With SevenNet-l3i5 (machine-learned potential), we obtain for Fe6CoAl (P4/mmm) a volume of the unit cell of 92.21 Å³, a number of atoms in the cell of 8 and a volume per atom of 11.53 Å³.
Calculations on hafnium(IV) selenide (R-3m) with r2SCAN+D3(BJ) (remark: doubtful) yield a volume of the unit cell (hexagonal axes, Z = 3) of 231.3 Å³.
Calculations on BaLaCoNbO6 (P1) with r2SCAN+U yield a volume of the unit cell (10 atoms) of 132.3 Å³.
With r2SCAN+SOC, we obtain for IrCuZnSn (I-4m2) a volume of the unit cell (8 atoms) of 119.8 Å³.
With r2SCAN+U, we obtain for BaYNiO4 (Pmmm) a volume of the unit cell (28 atoms) of 368.8 Å³.
Calculations on Cs2Cu2TeSe (Pm) with LDA yield a volume of the unit cell of 217.4 Å³, a number of atoms in the cell of 6 and a volume per atom of 36.23 Å³.
With PBE, we obtain for Li3FeP2 (Pn-3m) a volume of the unit cell of 177.0 Å³ and a number of formula units Z of 2.
Calculations on Li5HfNAs2 (P4/mmm) with LDA yield a volume of the unit cell of 128.0 Å³ and a number of formula units Z of 1.
With r2SCAN+D3(BJ), we obtain for MgThI2Br4 (C2/m) a volume of the unit cell (16 atoms) of 605.5 Å³ and a volume per atom of 37.84 Å³.
With r2SCAN, we obtain for Ag2Ga13 (R-3m) a volume of the unit cell (hexagonal axes) of 864.9 Å³, a number of formula units Z of 3 and a volume per atom of 19.22 Å³.
With LDA, we obtain for AuAlGeSe4 (I-4) a volume of the unit cell of 326.9 Å³ and a number of atoms in the cell of 14.
Calculations on hcp Cd (P63/mmc) with PBEsol yield a volume of the unit cell (2 atoms) of 41.80 Å³.